DFT results

Formula, Symmetry, System, Functional, Remark, Result
Au4AgCuAl2, R-3m, -, MACE-MPA-0 (machine-learned potential), -, frequency of the lowest Γ-point optical mode (negative values denote imaginary frequencies) 31.30 cm⁻¹
SrAgAl2Si, Imm2, "(100) facet, thickness t = 8.4 Å", PBEsol, -, DOS within ~0.2 eV of E_F 0.430 states/eV per atom
FeHCl6, C2/m, at 2 GPa, r2SCAN+rVV10, -, length of lattice vector a 5.835 Å; unit cell dimension b 9.889 Å; lattice constant c 5.757 Å; theoretical density 2.929 g/cm^3; average nearest-neighbor distance ⟨d_NN⟩ 1.944 Å; average distance from the Fe site to its 6 nearest neighbors 2.220 Å
fergusonite lutetium orthoniobate, -, "oxygen-site vacancy, 8f site at (0.25, 0.03, 0.79), most favorable growth conditions for the defect", r2SCAN with HSE06 band edges, -, formation energy E_f of the defect with charge +2 for a Fermi level at the top of the valence band -5.53 eV; formation energy E_f of the defect with charge +1 for a Fermi level at the top of the valence band -2.19 eV; formation energy E_f of the defect with charge 0 for a Fermi level at the top of the valence band 1.65 eV; formation energy E_f of the defect with charge -1 for a Fermi level at the top of the valence band 6.26 eV
La4Pd12Cu, Im-3m, -, r2SCAN, -, L* 75; CIE 1976 a* coordinate -3; CIELAB yellow-blue coordinate b* -1; chroma C* 3
Zr3Mn4Ge4, Immm, -, r2SCAN, -, Ge 4p PDOS per atom integrated over occupied states 3.3; normalized first moment of the occupied Ge 4p projected density of states about E_F -3.50 eV
Si4Te5Se3, P21/c, Sb on Te's site, "the study of a defect (r2SCAN+rVV10, along one configuration coordinate)", -, defect electron-phonon coupling strength (Huang-Rhys S) 5.7; width of the acceptor-related luminescence band at room temperature 0.24 eV
FePd2, Immm, -, r2SCAN, -, bulk modulus 175 GPa
amorphous Hf18Ti7Te75 oxide, -, -, r2SCAN with HSE06's shift, a learned potential made the glass, calculated Tauc optical gap 3.646 eV; refractive index at a wavelength of 633 nm 2.131
BaAg3F6, Cmmm, -, r2SCAN shifted to the HSE06 gap, -, refractive index n_a at 589 nm 1.00; refractive index n along [010] at λ = 589 nm 1.22; refractive index along the c axis at 589 nm 0.76
BaMgZnGa2, I-4m2, -, r2SCAN, -, formation enthalpy -0.37 eV/atom
ScMg2Pd9, P4/mmm, -, r2SCAN, -, average Bader charge of Sc 1.67 e; average Bader charge of Mg 1.62 e; average Bader charge of Pd -0.54 e
Ag3GaAl2, Pmmn, "neutral aluminum-site vacancy, 24-atom simulation cell", PBEsol, -, DOS within ~0.4 eV of E_F 0.285 states/eV per atom
Ag3Bi3GeS8, R-3m, -, r2SCAN, -, G 20.8 GPa; E-modulus 56.1 GPa; Poisson's ratio ν 0.35; theoretical density 6.18 g/cm^3; modulus of hydrostatic compression 60.3 GPa; Ranganathan–Ostoja-Starzewski anisotropy index 1.0
NiRhPd4, C2/m, -, r2SCAN, -, electric field gradient (EFG) V_zz at nickel nuclei -3.20 ×10²¹ V/m²; nickel electric field gradient (EFG) asymmetry parameter 0.52; magnitude of the Ni quadrupole coupling constant 12.5 MHz; maximum nickel nuclear quadrupole resonance (NQR) frequency 6.54 MHz; electric field gradient (EFG) V_zz at rhodium nuclei -1.37 ×10²¹ V/m²; rhodium electric field gradient (EFG) asymmetry parameter 0.62
FePtB, Cmcm, -, r2SCAN, the magnetic order is undecided, net magnetic moment μ 0.00 μB/atom
PtTi6N4, Cmcm, -, r2SCAN, -, ε_2 at 0.5 eV excluding the intraband (Drude) term 96; ε_2 at 0.75 eV excluding the intraband (Drude) term 54; ε_2 at 1 eV excluding the intraband (Drude) term 36; ε_2 at 1.25 eV excluding the intraband (Drude) term 28; ε_2 at 1.5 eV excluding the intraband (Drude) term 25; ε_2 at 2 eV excluding the intraband (Drude) term 16
V5Mo2, C2/m, -, r2SCAN, -, average Bader charge of V 0.37 e; average Bader charge of Mo -0.93 e
K3Na2LiTeO6, Cc, -, r2SCAN, -, powder d_eff 0.32 pm/V; largest nonlinear optical coefficient d with fundamental and second harmonic polarised in the same direction 0.64 pm/V; Miller coefficient 0.055 pm/V
Zn2AuGaTe4, I-42m, -, r2SCAN+rVV10, without LO-TO splitting, highest Γ-point phonon frequency 212 cm⁻¹
Cs2PbZn2Se4, C2/m, -, r2SCAN, -, "E_g (r2SCAN, no SOC) 1.69 eV"
RbNb3VCl11, Pnma, -, r2SCAN+U, -, DOS effective mass m_d* of the conduction band 8.2 m_e; N_C (300 K) 5.9e+20 cm⁻³; CB1–CB2 separation within the CBM spin channel 0.00 eV; effective mass of holes 41 m_e; m_h* (DOS) 8.4 m_e; valence-band effective DOS at 300 K 6.1e+20 cm⁻³
SrCuSbOSe2, P21/m, nitrogen at the oxygen position, HSE06, -, transition level ε(0/−1) measured from the VBM 0.06 eV; transition level ε(0/−1) measured down from the CBM 1.81 eV
SiGe(001)–Pt2Si interface, -, -, r2SCAN with HSE06 band edges, -, electron Schottky barrier 0.543 eV; hole Schottky barrier 0.492 eV